First-principles data

compound	symmetry	functional	result
Pb2YInTe5	P21	PET-OMAD-S (machine-learned potential)	volume of the conventional unit cell (18 atoms) 587.6 Å³
HfOsSi	P-62m	rev-vdW-DF2	volume of the conventional unit cell (9 atoms) 140.8 Å³; volume per atom 15.65 Å³
Li11ZrSb5	Cm	r2SCAN meta-GGA	volume of the conventional unit cell (34 atoms) 715.7 Å³; volume per atom 21.05 Å³
HfO4Zr	Pmmn	DFT (PBE)	volume of the conventional unit cell (12 atoms) 137.8 Å³
Sr3Pd2As2	Immm	r2SCAN meta-GGA	volume of the conventional unit cell 385.1 Å³; number of formula units Z 2
tetragonal perovskite potassium niobium oxide	-	DFT (PBEsol)	volume of the conventional unit cell (5 atoms) 63.97 Å³; volume per atom 12.79 Å³
HfSe4V	Cmmm	DFT (PBEsol)	volume of the conventional unit cell 273.7 Å³; number of formula units Z 2
PtS2Se2Ti	P2/m	PBE+D3(BJ)	volume of the conventional unit cell 115.6 Å³; number of formula units Z 1